- Hf$_{3}$ZnSi$_{3}$ [No. 12]: r2SCAN, with independent particles Im(ñ) of the film at 365 nm 2.59, Re(ñ) of the film at 365 nm 3.14